r²SCAN predicts that MnAu6In (space group C2/m) has a mean Bader charge (Mn) of 1.09 e, a mean Bader charge (Au) of -0.33 e and a mean Bader charge (In) of 0.92 e.